1. triclinic NaMnAm3Ti3O12 (P1, #1): r²SCAN+U main component Vzz of the EFG tensor at Na -0.94 ×10²¹ V/m², η of the EFG at Na 0.61, absolute value of eQV_zz/h at the sodium nucleus 2.36 MHz, highest NQR transition frequency for Na 1.25 MHz, main component Vzz of the EFG tensor at Mn 0.94 ×10²¹ V/m², η of the EFG at Mn 0.54
2. orthorhombic Ag8CuNi (Cmmm, #65), (001) plane strained biaxially by +3%: PET-OMAD-S (machine-learned potential) strain energy Es 7.923 meV per atom, mean in-plane stress σ∥ (positive = tensile) 2.425 GPa
3. molybdenite (molybdenum disulfide) (P63/mmc, #194), Se dopant on a S site (Se_S), in the growth environment that most promotes this defect: r²SCAN+rVV10 with HSE06 band edges defect formation energy ΔHD,q (q = 0, EF = EV) 0.01 eV
4. Ni on a GaP(001) substrate: r²SCAN with HSE06 band edges (remark: this method failed a lab check: a barrier's change between two contacts on one III–V crystal; this method failed a lab check: a barrier's change between two nitrides or other such compounds on Si or Ge) Ec − EF at the interface 1.19 eV, EF − Ev at the interface 1.05 eV; vs experiment: Ni on GaP: Schottky barrier for electrons 1.27 eV (300 K, n-type, highest reported value)
5. Ba2BiMnO6 (Fm-3m): r²SCAN+U main component Vzz of the EFG tensor at Ba 0.06 ×10²¹ V/m², η of the EFG at Ba 0.00, absolute value of eQV_zz/h at the barium nucleus 0.369 MHz, highest NQR transition frequency for Ba 0.184 MHz, main component Vzz of the EFG tensor at Mn 0.00 ×10²¹ V/m², main component Vzz of the EFG tensor at O 13.3 ×10²¹ V/m²
6. Ge/Si1−xGex (x = 0.8125) heterojunction (substrate: Si0.75Ge0.25(110)): HSE06 + spin-orbit coupling conduction band discontinuity ΔEc (positive if higher in Si0.1875Ge0.8125) -0.0361 eV, valence band discontinuity ΔEv (positive if higher in Ge) 0.205 eV, calculated energy gap of Ge 0.432 eV, calculated energy gap of Si0.1875Ge0.8125 0.601 eV
7. orthorhombic barium fluoride, at a temperature of 300 K: r2SCAN meta-GGA lattice component of thermal conductivity (κl) 1.6 W/m-K, lattice thermal conductivity without isotope scattering 1.6 W/m-K, lattice thermal conductivity κL for 100 nm grains 1.3 W/m-K, lattice heat diffusivity 0.72 mm²/s, isochoric volumetric heat capacity 2.16 MJ/(m³ K), heat-capacity-weighted anharmonic phonon linewidth as a percentage of frequency 5.3; vs experiment: BaF2 (fluorite, Fm-3m): thermal conductivity 0.12 W/(cm K) (single crystal, 273 K)
8. tetragonal Cs2AmCl6 (I4/mmm, #139): r²SCAN+rVV10 in-plane electron effective mass m*ab 5.3 m0, electron effective mass me* along the c direction 5.8 m0
9. orthorhombic PbMnO(BO3) (Pnma, #62): HSE06 hybrid DFT high-frequency relative permittivity 4.42, index of refraction 2.10, optical anisotropy Δn 0.179, optical reflectivity at photon energies below Eg 0.126, electronic contribution to the polarizability 11.1 Å³ per formula unit
10. KAgPo (P4/nmm): HSE06 hybrid DFT calculated lowest direct bandgap 0.79 eV, calculated band gap with SOC 0.05 eV, calculated SOC-corrected minimum direct gap 0.05 eV
11. tetragonal Ca2MgNi4As3 (P-4m2, #115): r2SCAN meta-GGA shear modulus 42.8 GPa, Young modulus 113 GPa, Poisson coefficient 0.32, density 5.76 g/cm^3, bulk modulus B 102 GPa, A^U 0.34
12. trigonal potassium hexafluorobismuthate (P312, #149): r2SCAN meta-GGA (remark: doubtful: it relaxed to a cell whose proportions differ from the given one's by over 8%) formation energy -2.4 eV/atom
13. tetragonal Ti4Ru5Al (P4/mmm, #123): r2SCAN meta-GGA density of states N(E) averaged over approximately EF ± 0.2 eV 0.241 states/eV per atom
14. hexagonal LuPtIn (P-62m, #189): r2SCAN meta-GGA bulk elastic modulus 118 GPa
15. tetragonal SrAu2F8 (I422, #97), negative charge carriers (e⁻): HSE06 + spin-orbit coupling Seebeck coefficient α for a doping density of 1e+18/cm³ at 900 K -812 μV K⁻¹, Seebeck coefficient α for a doping density of 1e+19/cm³ at 900 K -614 μV K⁻¹, Seebeck coefficient α for a doping density of 1e+20/cm³ at 900 K -415 μV K⁻¹, Seebeck coefficient α for a doping density of 1e+21/cm³ at 900 K -217 μV K⁻¹
16. amorphous 36.1Y2O3–63.9HfO2 (mol%): r²SCAN with HSE06's shift (remark: a learned potential made the glass) calculated Tauc gap 5.506 eV, n(633 nm) 2.017
17. monoclinic CsAgZrSeS2 (P21/m, #11): r²SCAN+rVV10 shifted to the HSE06 gap RI at 589 nm (vibration direction 14° from a) 2.59, real part of the refractive index for E ∥ b at 589 nm 2.99, RI at 589 nm (37° from the c axis) 3.08
18. HfCrSi (P4/nmm): r2SCAN meta-GGA main component Vzz of the EFG tensor at Hf -5.78 ×10²¹ V/m², η of the EFG at Hf 0.00, absolute value of eQV_zz/h at the hafnium nucleus 471 MHz, highest NQR transition frequency for Hf 101 MHz, main component Vzz of the EFG tensor at Cr 0.82 ×10²¹ V/m², η of the EFG at Cr 0.00
19. tetragonal NaAg2PSe4 (I-42m, #121): r²SCAN+rVV10 calculated energy gap 0.8 eV
20. tetragonal Ga4GeSb2Te (I-42m, #121): r2SCAN meta-GGA formation energy -0.2 eV/atom
21. tetragonal HfZr8 (I4/mmm, #139): r2SCAN meta-GGA main component Vzz of the EFG tensor at Hf 0.47 ×10²¹ V/m², η of the EFG at Hf 0.00, absolute value of eQV_zz/h at the hafnium nucleus 38.6 MHz, highest NQR transition frequency for Hf 8.28 MHz
22. tetragonal La2ScAu3Al4 (P-4m2, #115): r2SCAN meta-GGA reflectance at 450 nm 51 %, reflectance at 550 nm 49 %, reflectance at 633 nm 56 %, reflectance at 650 nm 56 %
23. tetragonal calcium peroxide (I4/mmm, #139), Ca 2p, reference: calcium, in space group 225: r2SCAN meta-GGA binding energy with respect to the top of the valence band 345.37 eV, XPS chemical shift -0.83 eV, initial-state shift -3.54 eV, screening contribution to the core-level shift 2.71 eV
24. orthorhombic Rb2Pd(NO2)2Cl2 (Cmce, #64), negative charge carriers (e⁻): r²SCAN + spin-orbit coupling largest ratio of power factor to scattering time at 300 K 16 ×10¹⁰ W/(m K² s), largest ratio of power factor to scattering time at 600 K 19 ×10¹⁰ W/(m K² s), largest ratio of power factor to scattering time at 900 K 18 ×10¹⁰ W/(m K² s)
25. orthorhombic CsTl5Bi2 (Immm, #71): r²SCAN+rVV10 cesium 5p occupation number per atom 5.9, band center ε_5p − EF of occupied Cs states -9.85 eV, thallium 6s occupation number per atom 1.7, band center ε_6s − EF of occupied Tl states -5.70 eV, thallium 6p occupation number per atom 1.5, bismuth 6s occupation number per atom 1.7
26. RbNaF2 (P4/nmm): r2SCAN meta-GGA formation energy -2.9 eV/atom
27. hexagonal Nb4GaC2S (P-6m2, #187): r2SCAN meta-GGA ε2 at 0.5 eV excluding the intraband (Drude) term 71, ε2 at 0.75 eV excluding the intraband (Drude) term 68, ε2 at 1 eV excluding the intraband (Drude) term 54, ε2 at 1.25 eV excluding the intraband (Drude) term 29, ε2 at 1.5 eV excluding the intraband (Drude) term 26, ε2 at 2 eV excluding the intraband (Drude) term 15
28. V2RuHg (P4/nmm): r2SCAN meta-GGA shear modulus 39 GPa, Young modulus 106 GPa
29. Zr(10-11) grown on TiCoSb(110): r²SCAN+rVV10 (remark: this method failed a lab check: work of separation) ideal work of separation (W_sep) 3.37 J m⁻²
30. Y2Co2O7 (Fd-3m): HSE06 hybrid DFT calculated lowest direct bandgap 2.16 eV
31. orthorhombic CdZnS2 (Pmn21, #31): r2SCAN meta-GGA wavenumber of the highest-lying longitudinal polar phonon 337 1/cm
32. rhombohedral YSc2MgZn4 (R-3m, #166): r2SCAN meta-GGA average atomic basin volume of yttrium from Bader analysis 16.3 Å3, average atomic basin volume of scandium from Bader analysis 12.9 Å3, average atomic basin volume of magnesium from Bader analysis 6.6 Å3, average atomic basin volume of zinc from Bader analysis 26.3 Å3